DFT results

Ca2 Rh1 Si3 (Fmmm) was studied in r2SCAN meta-GGA, where its plasma frequency equals 3.68 eV, its rms Fermi velocity equals 4.54 ×10⁵ m/s, its resistivity times mean free path equals 18.2 ×10⁻¹⁶ Ω m², its lowest plasma frequency equals 1.68 eV, its highest plasma frequency equals 4.45 eV and its resistivity times mean free path along best axis equals 13.1 ×10⁻¹⁶ Ω m². Within r2SCAN meta-GGA, Nb3 Ti1 Zr1 (Cmcm) is found to have a plasma frequency of 4.92 eV, a rms Fermi velocity of 3.24 ×10⁵ m/s, a resistivity times mean free path of 7.17 ×10⁻¹⁶ Ω m², a lowest plasma frequency of 4.09 eV, a highest plasma frequency of 5.37 eV and a resistivity times mean free path along best axis of 6.00 ×10⁻¹⁶ Ω m². Ga1 Nb1 Rh1 (P6_3/mmc) was studied in r2SCAN meta-GGA, where its plasma frequency equals 5.18 eV, its rms Fermi velocity equals 6.40 ×10⁵ m/s, its resistivity times mean free path equals 12.5 ×10⁻¹⁶ Ω m², its lowest plasma frequency equals 4.12 eV, its highest plasma frequency equals 6.84 eV and its resistivity times mean free path along best axis equals 9.29 ×10⁻¹⁶ Ω m². Within r2SCAN meta-GGA, Ba1 Ga1 Mg2 Ni1 (P4/mmm) is found to have a plasma frequency of 2.51 eV, a rms Fermi velocity of 4.44 ×10⁵ m/s, a resistivity times mean free path of 38.2 ×10⁻¹⁶ Ω m², a lowest plasma frequency of 2.45 eV, a highest plasma frequency of 2.62 eV and a resistivity times mean free path along best axis of 33.3 ×10⁻¹⁶ Ω m². Within r2SCAN meta-GGA, Cu1 In1 Y2 (P4/mmm) is found to have a plasma frequency of 3.97 eV, a rms Fermi velocity of 4.86 ×10⁵ m/s, a resistivity times mean free path of 15.7 ×10⁻¹⁶ Ω m², a lowest plasma frequency of 3.77 eV, a highest plasma frequency of 4.07 eV and a resistivity times mean free path along best axis of 15.0 ×10⁻¹⁶ Ω m². Sr2LaMg (P4mm) was studied in r2SCAN meta-GGA, where its plasma frequency equals 1.76 eV, its rms Fermi velocity equals 2.50 ×10⁵ m/s, its resistivity times mean free path equals 46.4 ×10⁻¹⁶ Ω m², its lowest plasma frequency equals 0.76 eV, its highest plasma frequency equals 2.08 eV and its resistivity times mean free path along best axis equals 34.2 ×10⁻¹⁶ Ω m². Within r2SCAN meta-GGA, Rh7 Sb1 (Fm-3m) is found to have a plasma frequency of 5.61 eV, a rms Fermi velocity of 4.01 ×10⁵ m/s and a resistivity times mean free path of 6.90 ×10⁻¹⁶ Ω m². Within r2SCAN meta-GGA, Ir1 Ni1 Yb1 (Imma) is found to have a plasma frequency of 3.10 eV, a rms Fermi velocity of 1.69 ×10⁵ m/s, a resistivity times mean free path of 12.0 ×10⁻¹⁶ Ω m², a lowest plasma frequency of 2.73 eV, a highest plasma frequency of 3.62 eV and a resistivity times mean free path along best axis of 10.2 ×10⁻¹⁶ Ω m². Within r2SCAN meta-GGA, Sc6HfZr5 (C2/m) is found to have a plasma frequency of 3.56 eV, a rms Fermi velocity of 2.72 ×10⁵ m/s, a resistivity times mean free path of 11.4 ×10⁻¹⁶ Ω m², a lowest plasma frequency of 2.88 eV, a highest plasma frequency of 3.88 eV and a resistivity times mean free path along best axis of 9.83 ×10⁻¹⁶ Ω m². bct Sn (I4/mmm) was studied in r2SCAN meta-GGA, where its plasma frequency equals 11.35 eV, its rms Fermi velocity equals 16.1 ×10⁵ m/s, its resistivity times mean free path equals 6.24 ×10⁻¹⁶ Ω m², its lowest plasma frequency equals 10.91 eV, its highest plasma frequency equals 12.19 eV and its resistivity times mean free path along best axis equals 5.46 ×10⁻¹⁶ Ω m². Within r2SCAN meta-GGA, Sb2 Sc1 Zn1 (Cm) is found to have a plasma frequency of 5.31 eV, a rms Fermi velocity of 7.73 ×10⁵ m/s, a resistivity times mean free path of 14.5 ×10⁻¹⁶ Ω m², a lowest plasma frequency of 3.51 eV, a highest plasma frequency of 6.65 eV and a resistivity times mean free path along best axis of 9.61 ×10⁻¹⁶ Ω m². Within r2SCAN meta-GGA, Al9 Ru5 Y2 (I4/mmm) is found to have a plasma frequency of 2.13 eV, a rms Fermi velocity of 4.09 ×10⁵ m/s, a resistivity times mean free path of 48.3 ×10⁻¹⁶ Ω m², a lowest plasma frequency of 2.04 eV, a highest plasma frequency of 2.30 eV and a resistivity times mean free path along best axis of 43.2 ×10⁻¹⁶ Ω m². Within r2SCAN meta-GGA, Au3 Mn3 Pd2 (P-62m) is found to have a plasma frequency of 4.16 eV, a rms Fermi velocity of 6.28 ×10⁵ m/s, a resistivity times mean free path of 19.0 ×10⁻¹⁶ Ω m², a lowest plasma frequency of 3.85 eV, a highest plasma frequency of 4.71 eV and a resistivity times mean free path along best axis of 15.8 ×10⁻¹⁶ Ω m². Cr1 Nb1 (Pm-3m) was studied in r2SCAN meta-GGA, where its plasma frequency equals 7.02 eV, its rms Fermi velocity equals 5.44 ×10⁵ m/s, its resistivity times mean free path equals 5.94 ×10⁻¹⁶ Ω m² and its spin polarisation of current equals -38 %. Au1 C1 V2 (R-3m) was studied in r2SCAN meta-GGA, where its plasma frequency equals 4.23 eV, its rms Fermi velocity equals 4.01 ×10⁵ m/s, its resistivity times mean free path equals 11.7 ×10⁻¹⁶ Ω m², its lowest plasma frequency equals 3.47 eV, its highest plasma frequency equals 4.56 eV and its resistivity times mean free path along best axis equals 9.67 ×10⁻¹⁶ Ω m². Within r2SCAN+rVV10, ZnSc2Te4 (Fd-3m) is found to have a plasma frequency of 0.38 eV, a rms Fermi velocity of 2.20 ×10⁵ m/s and a resistivity times mean free path of 844 ×10⁻¹⁶ Ω m².